First-principles data

Formula & Symmetry & Theory & Result \\
\hline
B2 Co3 Dy1 & P6/mmm & r²SCAN & volume of the unit cell 64.14 Å³; number of atoms in the cell 6 \\
Al2PSb & R3m & PET-OMat-S (machine-learned potential) & unit cell volume (hexagonal axes, 12 atoms) 303.3 Å³ \\
B2 ZnY & - & GGA-PBEsol & volume of the conventional unit cell 43.61 Å³; number of atoms in the cell 2 \\
PoTe & Fm$\bar{3}$m, #225 & r2SCAN+rVV10 & volume of the conventional unit cell (Z = 4) 273.9 Å³ \\